First-principles data

Compound  Symmetry  System  Method  Core-level binding energy shift due to initial-state effects [eV]
perovskite YVO3  Pnma, #62  O 1s core level, reference: IrO2, in space group 136  r2SCAN  -0.91
Ba4MnRuO8  Cmmm  O 1s core level, reference: IrO2, in space group 136  r2SCAN  -1.83
monoclinic MnPS3  C2/m, #12  Mn 2p core level, reference: ferromagnetic MnP, in space group 62  r2SCAN  -1.28